DFT results

[r²SCAN+rVV10] RbSiSe₃ (space group P1̄, triclinic): cell volume (Z = 2) = 296.6 Å³
[PET-OMat-S (machine-learned potential)] CdSb₂ (space group Pna2₁, orthorhombic): volume of the unit cell = 449.8 Å³, number of formula units Z = 4
[r²SCAN] CrPb₂ (space group I4/mmm, tetragonal) (remark: not the ground state): unit cell volume = 158.2 Å³, number of formula units Z = 2, volume per atom = 26.36 Å³
[PET-MAD-S 1.6 (machine-learned potential)] YPd2Al (space group P63/mmc): unit cell volume = 150.0 Å³, number of formula units Z = 2
[HSE] Rb₃SO₄F (space group P4̄3m, cubic): unit cell volume = 182.0 Å³, number of formula units Z = 1, volume per atom = 20.22 Å³
[r²SCAN] YAg6Zn6 (space group Immm): unit cell volume = 430.6 Å³, number of atoms in the cell = 26
[GGA-PBE] Co₄AlSiO₈ (space group F4̄3m, cubic): conventional cell volume (56 atoms) = 554.4 Å³, volume per atom = 9.901 Å³
[r²SCAN] CaLaO₂ (space group R3̄m, rhombohedral): cell volume (hexagonal axes) = 185.0 Å³, number of atoms in the cell = 12
[GGA-PBEsol] Pt₂Ni₃ (space group I4/mmm, tetragonal): cell volume (10 atoms) = 123.8 Å³
[r²SCAN] BeHgGeSe₄ (space group I4̄, tetragonal): cell volume V (14 atoms) = 340.6 Å³
[LAK] L12 Pt₃Sn (space group Pm3̄m, cubic): cell volume V (Z = 1) = 68.16 Å³, volume per atom = 17.04 Å³
[r²SCAN+rVV10] Sr₂AlGe₃ (space group Pnma, orthorhombic): unit-cell volume (24 atoms) = 607.7 Å³
[rev-vdW-DF2] AlB3N2As2 (space group Pmm2): volume of the conventional unit cell (Z = 1) = 109.1 Å³, volume per atom = 13.64 Å³
[r²SCAN] Al₄GeAs₃ (space group P4̄3m, cubic): unit cell volume = 186.0 Å³, number of formula units Z = 1
[GGA-PBE] SrCePdO₄ (space group I4mm, tetragonal): unit cell volume = 205.1 Å³, number of atoms in the cell = 14, volume per atom = 14.65 Å³
[r²SCAN] MgPb4Se5 (space group R3m): cell volume V (hexagonal axes) = 1069 Å³, number of formula units Z = 3, volume per atom = 35.62 Å³